First-principles data

Ag2 Ge1 S4 Zn1 (P-42m) (temperature: 900, bands: hse06, carriers: holes, doping: 19) was studied in phonons at Γ and the response to a field (r2SCAN), where its static dielectric constant used in AMSET equals 9.3 and its effective polar optical phonon energy ħω_po equals 34 meV.
Within phonons at Γ and the response to a field (r2SCAN+rVV10), ScSnS<sub>3</sub> (R-3) (temperature: 300, carriers: holes, doping: 19) is found to have a static dielectric constant used in AMSET of 34.5 and an effective polar optical phonon energy ħω_po of 30 meV.